DFT results

Crystal & Symmetry & System & Theory & Remark & Result \\
\hline
InAlP2 & P-4m2 & Al migration by the interstitial mechanism, charge: 3, path: the easiest & r²SCAN on a learned potential's paths & - & migration energy 1.65 eV \\
polar orthorhombic HfO2 & - & Br diffusing interstitially, q=+1 & HSE & - & migration energy (Em) parallel to [1 0 0] 1.29 eV \\
zinc-blende ZnSe & - & vacancy-mediated Cu diffusion on the Zn sublattice, q=-2, unpaired electrons: 1 & r²SCAN & - & 3D migration barrier 1.27 eV; highest transition state energy for dopant hopping 0.96 eV \\
anatase TiO2 & - & Si diffusing interstitially, q=+4 & HSE & - & 3D migration barrier 1.79 eV \\
BN & - & K migration by the interstitial mechanism, hexagonal, charge +1 & HSE & this method missed its lab check & (0 0 1) in-plane migration barrier 0.19 eV \\
corundum Al2O3 & - & vacancy-mediated F diffusion on the O sublattice, q=+3 & r²SCAN & The guest and the vacancy have formal charges of one sign, so they may repel, and be kept together only by the definition; this method missed its lab check & 3D migration barrier 1.55 eV \\
orthorhombic Ba2Nb2TeO10 & No. 61 & Ba diffusing interstitially, ion charge: 2, path: the easiest & r²SCAN on a learned potential's paths & - & migration energy 1.33 eV \\
zinc-blende BAs & - & Ge diffusing interstitially, q=+2 & r²SCAN & In r2SCAN a form with the displaced host atom further from the guest, or the host further rearranged, lies up to 0.7 eV below the lowest compact form; this method missed its lab check & 3D migration barrier 1.94 eV \\
zinc-blende ZnS & - & Pd diffusing interstitially, q=0 & RPA+ on r²SCAN's orbitals & this method missed its lab check & 3D migration barrier 0.44 eV \\
CdSiP2 & I-42d & Cd migration by the vacancy mechanism, charge: 2, path: the easiest & r²SCAN on a learned potential's paths & - & migration energy 0.77 eV \\
Y2O3 & - & Ga migration by the vacancy mechanism, bixbyite, on Y's site, paired with a vacancy of Y, charge -3 & HSE & this method missed its lab check & 3D migration barrier 2.18 eV \\
β-Ga2O3 & - & vacancy-mediated In diffusion on the Ga sublattice, q=-3 & r²SCAN & The r2SCAN search in the smaller supercell gave a path whose top lies 0.4 eV above this path's highest saddle in that same cell; this method missed its lab check & energy barrier to migration along [0 1 0] 1.83 eV \\
wurtzite GaN & - & Na diffusing interstitially, q=+1 & RPA+ on HSE06's orbitals & this method missed its lab check & energy barrier to migration along [0 0 1] 2.54 eV \\
bulk 2H-WS2 & - & N diffusing interstitially, q=0, unpaired electrons: 1 & RPA+ on HSE06's orbitals & The program warned of gap_may_close and lost_moment; this method missed its lab check & (0 0 1) in-plane migration barrier 2.89 eV \\
fluorite-type SrCl2 & - & vacancy-mediated Sr self-diffusion, q=-2 & r²SCAN & not checked against measurements & Em (shortest jump, 4.95 Å) 1.65 eV \\
Si & Fd-3m & O migration by the vacancy mechanism, diamond-cubic, on Si's site, paired with a vacancy of Si, charge 0, unpaired electrons: 2 & r²SCAN & If the spin changes on the way, to 0 unpaired electrons, the barrier in r2SCAN could be as low as 1.97 eV; If the spin changes on the way, to 0 unpaired electrons, the barrier in HSE06 could be as low as 2.16 eV; In r2SCAN, in the smaller cell, this record's own spin lies at only 1.89 eV at the highest saddle of the path with 0 unpaired electrons & 3D migration barrier 2.25 eV; highest transition state energy for dopant hopping 1.81 eV \\